When Cr2GeC (Cr2AlC type, P63/mmc) is measured, the band gap is 0 eV (a metal, no gap) and the Sommerfeld coefficient is 25 mJ/(mol K²) (specific heat). With PBEsol+DMFT at 600 K, paramagnetic, we obtain for Cr2GeC MAX phase [P63/mmc] (kelvin: 600) a band gap of the paramagnetic state from DMFT of 0.0 eV, a ratio of the DMFT effective mass to the band mass of 1.8, a DMFT electronic specific heat coefficient per formula unit of 17.4 mJ/(mol K²), a DMFT local moment m_loc on long timescales of 0.7 μB and an equal-time local moment from DMFT of 2.10 μB.

When NiSi2 (Fm-3m) is measured, the linear thermal expansion coefficient is 12.06 10⁻⁶/K and the standard entropy is 65.3 J/(mol K) (298 K). Calculations on NiSi2 [Fm-3m] with DFT-PBEsol yield a mean coefficient of linear thermal expansion at T = 300 K of 9.924 ×10⁻⁶ K⁻¹, a heat-capacity-weighted average of the mode Grüneisen parameters at 300 K of 1.688, an isobaric heat capacity at 300 K of 65.88 J/(mol K) and an absolute entropy at 298.15 K of 64.83 J/(mol K).